Q: What does r²SCAN+rVV10 give for chalcopyrite AgFeSe2?
A: The unit-cell volume is 377.6 Å³ and the number of formula units Z is 4.

Q: What does r2SCAN give for MnCo3Ge2 in P-3m1?
A: The volume of the conventional unit cell (Z = 2) is 140.9 Å³ and the volume per atom is 11.74 Å³.

Q: What does PBEsol give for Ca2PdAu in Fm-3m?
A: The volume of the conventional unit cell is 349.4 Å³ and the number of atoms in the cell is 16.

Q: What does r²SCANh give for KLaF4 in I41/amd?
A: The cell volume V (24 atoms) is 406.8 Å³.

Task: estimate the r2SCAN result for TaW5 in Cmmm.
Answer: volume of the unit cell (12 atoms) 194.2 Å³

Q: What does PBEsol give for MgZnSe2 in P4/mmm?
A: The volume of the conventional unit cell is 77.20 Å³ and the number of formula units Z is 1.

Q: What does GFN1-xTB (tight binding) give for WTi2S2Se4 in P3m1 (remark: doubtful: it relaxed to a cell whose proportions differ from the given one's by over 8%)?
A: The unit cell volume is 164.6 Å³ and the number of atoms in the cell is 9.

Task: estimate the PBE result for TaSbS5 in I4mm.
Answer: volume of the unit cell 509.6 Å³ and number of atoms in the cell 14

Q: What does MACE-MPA-0 (machine-learned potential) give for BaCoSO in Cmcm?
A: The unit cell volume (Z = 4) is 318.5 Å³.

Task: estimate the r²SCAN+U result for Ce3BiO4 in P4/mmm.
Answer: unit cell volume (8 atoms) 155.4 Å³

Task: estimate the r²SCAN+rVV10 result for MgP2 in Pna21.
Answer: cell volume V (12 atoms) 275.2 Å³

Q: What does MACE-MPA-0 (machine-learned potential) give for Li4Au2InSn in R3m?
A: The conventional cell volume (hexagonal axes, 24 atoms) is 418.3 Å³.

Q: What does EAM (force field) give for Co3Ni4Cu in P4mm?
A: The unit cell volume is 88.82 Å³ and the number of formula units Z is 1.

Q: What does r²SCAN+U give for BaRuO3 in Pna21?
A: The unit cell volume (20 atoms) is 301.0 Å³.

Q: What does r2SCAN give for NbPt3Si in P-4m2?
A: The volume of the conventional unit cell (10 atoms) is 161.1 Å³.

Q: What does r²SCAN+rVV10 give for Cs2RbIn2AlSe6 in I4/mcm?
A: The unit-cell volume (Z = 4) is 1484 Å³.

Task: estimate the PET-OMat-S (machine-learned potential) result for ZrSi2O6 in C222.
Answer: unit cell volume (18 atoms) 313.7 Å³

Task: estimate the PBEsol result for PtB in P63/mmc.
Answer: cell volume (4 atoms) 43.38 Å³

Task: estimate the r²SCAN+rVV10 result for Bi2I in Cmcm.
Answer: unit cell volume 464.8 Å³ and number of formula units Z 4

Q: What does PBE give for Y8Fe5B12 in Imm2?
A: The unit cell volume (50 atoms) is 688.5 Å³.

Q: What does r²SCAN+rVV10 give for Ba6AsSe2Br3 in C2/m?
A: The conventional cell volume is 866.9 Å³ and the number of formula units Z is 2.

Q: What does r2SCAN give for Ca11Si4O19 in Cm?
A: The cell volume V (Z = 2) is 959.5 Å³ and the volume per atom is 14.11 Å³.

Task: estimate the PBEsol result for InAlGa2P2Bi2 in Amm2.
Answer: conventional cell volume 429.1 Å³ and number of formula units Z 2

Q: What does LDA give for Cs2AuP in Cmcm?
A: The cell volume (Z = 4) is 506.4 Å³.